Calculated properties

Calculations on MgCoZn [Imma] with r2SCAN yield a magnetic moment per formula unit of 0.00 μB.

Calculations on calcium tetrafluoroborate (Ca(BF4)2) [Pnma] with r2SCAN yield a magnetic moment of 0.00 μB/formula unit.

With PBEsol, we obtain for HfVSi2O7 [C2] (remark: other calculations of this phase find no net moment) a net magnetic moment per formula unit of 3.00 μB.

Calculations on LaTi3SnSb3 [Fmm2] with r2SCAN yield a net magnetic moment per formula unit of 0.00 μB.

Calculations on WRe4OsC4 [P-6m2] with r2SCAN yield a magnetic moment of 0.00 μB/formula unit.

With HSE06, we obtain for hexagonal InGaO3 a magnetic moment of 0.00 μB per formula unit.

Calculations on Na2Cu2CrTe4 [C2/m] with PBEsol (remark: other calculations of this phase find no net moment) yield a net magnetic moment of 2.81 μB per formula unit.

Calculations on In31NbS32 [Cm] with r2SCAN (remark: the magnetic order is undecided) yield a total magnetic moment of 2.00 μB per formula unit.

With r²SCANh, we obtain for Rb4YBi(IO3)10 [C2] a net moment per formula unit of 0.00 μB.

With r²SCAN+rVV10, we obtain for AgZn2GaS4 [I-42m] a total spin moment of 0.00 μB/formula unit.

With r2SCAN, we obtain for Li2TeCl6 [P-31m] a net moment per formula unit of 0.00 μB.

With r²SCANh, we obtain for PbMg2MoO6 [Cmcm] a net moment of 0.00 μB per formula unit.

With r²SCAN+D3, we obtain for lanthanum oxybromide (LaOBr) [P4/nmm] a total magnetic moment of 0.00 μB per formula unit.

Calculations on lambda-tantala with HSE06 yield a net moment per formula unit of 0.00 μB.

With r²SCAN0, we obtain for CsCl-type iron monoaluminide (remark: in its own antiferromagnetic order) a net moment of 0.00 μB/formula unit.

With PBEsol, we obtain for TbYAl4 [P6/mmm] (remark: another spin order may be lower) a total magnetic moment per formula unit of 6.04 μB.

With r2SCAN, we obtain for Rb2NdP5O15 [Cc] (remark: 4f moments left out) a magnetic moment of 0.00 μB per formula unit.

Calculations on Hf2Co7 [Fmmm] with r2SCAN yield a net magnetic moment of 9.74 μB per formula unit.

Calculations on gadolinium scandate (GdScO3) [Pnma] with PBEsol (remark: other calculations of this phase find no net moment) yield a net moment of 7.0 μB per formula unit.

With r2SCAN, we obtain for Sc4PdZn [P4/mmm] a total spin moment of 0.00 μB/formula unit.

With r²SCAN+rVV10, we obtain for thorium dicarbide (ThC2) [C2] a net moment of 0.00 μB/formula unit.

Calculations on Cs4HfIn4SiP8 [I222] with r²SCAN+rVV10 yield a total magnetic moment of 0.00 μB per formula unit.

With PBEsol, we obtain for YMn3Ga9 [C2/m] (remark: doubtful: the run may have ended in a false, metastable or unconverged electronic or spin state; another spin order may be lower) a magnetic moment of 4.53 μB per formula unit.

Calculations on MnNi5P [P4/mmm] with PBEsol yield a total spin moment of 4.20 μB/formula unit.